## patrónite (VS4)
r²SCAN+rVV10 results
vibrational entropy (50 K): 12.5 J/(mol K)
vibrational entropy (100 K): 37.0 J/(mol K)
vibrational entropy (200 K): 86.5 J/(mol K)
vibrational entropy (298 K): 126.0 J/(mol K)
vibrational entropy (600 K): 205.5 J/(mol K)
vibrational entropy (1000 K): 267.5 J/(mol K)

## AgCoF5 (C2/c, no. 15)
r²SCAN+U results
vibrational entropy (50 K): 18.9 J/(mol K)
vibrational entropy (100 K): 58.1 J/(mol K)
vibrational entropy (200 K): 130.2 J/(mol K)
vibrational entropy (298 K): 186.2 J/(mol K)
vibrational entropy (600 K): 297.5 J/(mol K)
vibrational entropy (1000 K): 384.3 J/(mol K)

## AgRhCo (Pmm2)
PBEsol+DMFT results
electronic heat capacity coefficient γ: 40.80 mJ/(mol K²)

## ordered Sc0.6In0.4N (I4/mmm, no. 139)
PET-OMAD-S (machine-learned potential) results
lowest optical phonon at the zone centre (negative if imaginary): 94.80 cm⁻¹
mean linear thermal expansion coefficient at 300 K: 10.28 10⁻⁶/K
mean Grüneisen parameter at 300 K: 2.025
heat capacity at constant pressure at 300 K: 40.98 J/(mol K)
entropy at 298.15 K: 40.54 J/(mol K)

## SmRh4B4 (P42/nmc)
r2SCAN meta-GGA results
energy above hull: 33 meV/atom
states at Fermi level: 0.50 per eV per atom
unenhanced Sommerfeld coefficient: 10.53 mJ/(mol K²)
density: 9.49 g/cm³

## Pd3B (Pnma, no. 62)
r2SCAN meta-GGA results
energy above hull: 0.0 meV/atom
cohesive energy: 4.89 eV/atom
states at Fermi level: 0.36 per eV per atom
unenhanced Sommerfeld coefficient: 3.40 mJ/(mol K²)
density: 10.78 g/cm³
measured: density 10.925 g/cm³ (X-ray)

## melt-quenched amorphous Fe65Hf20Co9Si6
r2SCAN meta-GGA results
remark: a learned potential made the glass
vibrational entropy at 300 K: 3.80 k_B per atom
zero-point energy: 34.8 meV/atom

## CaAgSn2 (Cmcm, no. 63)
r2SCAN meta-GGA results
energy above hull: 65 meV/atom
cohesive energy: 3.23 eV/atom
states at Fermi level: 0.30 per eV per atom
unenhanced Sommerfeld coefficient: 2.80 mJ/(mol K²)
density: 6.04 g/cm³
formation energy with spin-orbit coupling: -0.360 eV/atom

## La2NiCu (P21/m, no. 11)
r2SCAN meta-GGA results
energy above hull: 11 meV/atom
cohesive energy: 4.31 eV/atom
states at Fermi level: 0.97 per eV per atom
unenhanced Sommerfeld coefficient: 9.16 mJ/(mol K²)
density: 6.89 g/cm³

## Hf4MnFe3 (P4/mmm, no. 123), pressurized to 8 GPa
PBEsol+DMFT results
electronic heat capacity coefficient γ: 17.808 mJ/(mol K²)

## ZnMn4S8 (F-43m, no. 216)
r2SCAN meta-GGA results
energy above hull: 32 meV/atom
cohesive energy: 3.76 eV/atom
states at Fermi level: 0.33 per eV per atom
unenhanced Sommerfeld coefficient: 10.0 mJ/(mol K²)
density: 3.71 g/cm³

## Hf2C (R-3m)
PET-OMAD-S (machine-learned potential) results
lowest optical phonon at the zone centre (negative if imaginary): 133.1 cm⁻¹
mean linear thermal expansion coefficient at 300 K: -0.249 10⁻⁶/K
mean Grüneisen parameter at 300 K: -0.045
heat capacity at constant pressure at 300 K: 61.95 J/(mol K)
entropy at 298.15 K: 82.77 J/(mol K)

## fcc Ir
r2SCAN meta-GGA results
mean linear thermal expansion coefficient at 300 K: 6.441 10⁻⁶/K
mean Grüneisen parameter at 300 K: 2.570
heat capacity at constant pressure at 300 K: 24.92 J/(mol K)
entropy at 298.15 K: 35.68 J/(mol K)
measured: linear thermal expansion coefficient 6.6 10⁻⁶/K (fcc, 293 K), Grüneisen parameter 1.97, heat capacity 25.1 J/(mol K) (fcc, 298.15 K), standard entropy 8.48 cal/(mol K) (fcc, 298 K)

## RhSb (P213)
PBEsol+DMFT results
electronic heat capacity coefficient γ: 1.532 mJ/(mol K²)

## Y6Rh2O (P21/c, no. 14)
r2SCAN meta-GGA results
energy above hull: 27 meV/atom
cohesive energy: 5.42 eV/atom
states at Fermi level: 0.70 per eV per atom
unenhanced Sommerfeld coefficient: 14.94 mJ/(mol K²)
density: 5.91 g/cm³

## CaMgSe2 (P4/mmm, no. 123)
r2SCAN meta-GGA results
isochoric heat capacity (50 K): 34.4 J/(mol K)
isochoric heat capacity (100 K): 68.8 J/(mol K)
isochoric heat capacity (200 K): 89.6 J/(mol K)
isochoric heat capacity (298 K): 94.8 J/(mol K)
isochoric heat capacity (600 K): 98.4 J/(mol K)
isochoric heat capacity (1000 K): 99.2 J/(mol K)